First-principles data

Bi2 F2 O1 Sr2 Ti2 (I4/mmm)
functional: r2SCAN
unit cell volume: 365.4 Å³
number of formula units Z: 2

Pb5Cl2Br8 (P4/n)
functional: PET-MAD-S 1.6 (machine-learned potential)
unit-cell volume: 920.3 Å³
number of atoms in the cell: 30

Zr3NbFe2 (P4/mmm)
functional: SevenNet-0 (machine-learned potential)
unit cell volume (Z = 1): 107.2 Å³

Hf1 Se2 Ta1 Te2 (Cm)
functional: rVV10
unit cell volume: 321.0 Å³
number of formula units Z: 2
volume per atom: 26.75 Å³

In1 P1 S2 Si1 (P2)
functional: r2SCAN+rVV10
volume of the conventional unit cell (80 atoms): 1886 Å³
volume per atom: 23.57 Å³

Ba2 O4 Ti1 (Cmcm)
functional: r2SCAN
unit-cell volume: 430.6 Å³
number of formula units Z: 4

As3 Li4 Mn2 (Imm2)
functional: r2SCAN
conventional cell volume (Z = 2): 326.9 Å³

CaCu5-type YFe5 (P6/mmm)
functional: r2SCAN
cell volume (6 atoms): 89.64 Å³

Br1 Cu2 I1 (P-4m2)
functional: GFN1-xTB (tight binding)
unit-cell volume: 108.6 Å³
number of formula units Z: 1
volume per atom: 27.15 Å³

CrTiHfN3 (I4mm)
functional: PBE
unit cell volume (Z = 2): 122.7 Å³
volume per atom: 10.23 Å³

Al1 B2 N2 P1 (I-4m2)
functional: r2SCAN+rVV10
cell volume (12 atoms): 111.9 Å³

Mg1 N1 Sc1 (P4/nmm)
functional: r2SCAN+rVV10
unit cell volume: 87.36 Å³
number of atoms in the cell: 6

Hg4 Se1 Te3 (P-43m)
functional: PBE
volume of the conventional unit cell: 283.3 Å³
number of atoms in the cell: 8

Ag8 Pb1 (I4/mmm)
functional: r2SCAN
cell volume (Z = 2): 332.2 Å³

Ag (P-3m1)
functional: r2SCAN+rVV10
unit-cell volume: 788.9 Å³
number of atoms in the cell: 45
volume per atom: 17.53 Å³

Al3 Co1 Ni1 Ru1 (P4mm)
functional: r2SCAN
cell volume V (6 atoms): 72.96 Å³
volume per atom: 12.16 Å³

Ce3 Na5 S8 (R-3m)
functional: r2SCAN
volume of the unit cell (hexagonal axes): 1136 Å³
number of atoms in the cell: 48

LaAgOS (P3m1)
functional: r2SCAN
unit cell volume (4 atoms): 88.58 Å³

Cu2IrAg (Pmmm)
functional: PBEsol
volume of the unit cell (4 atoms): 53.88 Å³

Ag1 Si1 Ta3 (P21/m)
functional: r2SCAN
conventional cell volume (80 atoms): 1349 Å³

CsSrH3 (Pm-3m)
functional: r2SCAN+rVV10
cell volume (5 atoms): 112.7 Å³

Cr5 Mo1 V6 (Cmmm)
functional: r2SCAN
unit cell volume (Z = 2): 312.7 Å³

S3 Sn1 Sr1 (R-3c)
functional: r2SCAN
unit-cell volume (hexagonal axes): 724.8 Å³
number of formula units Z: 6

Cd1 Cu15 Ge7 La1 S32 Zn8 (P-4)
functional: r2SCAN
unit cell volume: 1226 Å³
number of atoms in the cell: 64
volume per atom: 19.15 Å³